We ran HSE06 on the (10-10) surface plane of strontium chlorapatite (Sr5(PO4)3Cl) (outermost layer a half-occupied layer of Sr, subsurface 2 O, from the bulk band edges) and found that its surface ionisation energy is 6.02 eV.
We ran r2SCAN on Ca3MgIn (Cmcm) and found that its compression modulus is 28 GPa.
We ran r2SCAN+rVV10 on KPu4Br8 (R-3m) and found that its electron effective mass in the ab plane is 11 m₀.
When BiAu2In (Pm) (at 8 GPa) is calculated with HSEsol (remark: doubtful: it relaxed to a cell whose proportions differ from the given one's by over 8%), the density of states within about 0.2 eV of the Fermi energy is 0.321 states/eV per atom and the mean Fermi speed is 10.28 10⁵ m/s.
When tetragonal Ca4Sb2O (001) with a tetragonal BAsO4 (100) overlayer is calculated with r2SCAN+rVV10, the work of separation is 0.713 J/m^2, the smallest cross-interface atomic separation is 2.06 Å and the dipole-induced potential shift at the interface is 0.576 eV.
We ran PBEsol on HfCaNa2Te4 (P2/m) (+2% biaxial strain in the (010) plane) and found that its ΔE vs. the undeformed cell is 4.428 meV atom⁻¹ and its half-trace of the in-plane stress tensor (compression negative) is 1.157 GPa.
We ran r2SCAN on the (331) surface plane of IrRhP (Fm-3m) and found that its E_surf is 2.05 J/m^2.
When EuCaSe2 (R-3m) is calculated with r2SCAN+rVV10, the net spin moment is 1.75 μ_B/atom.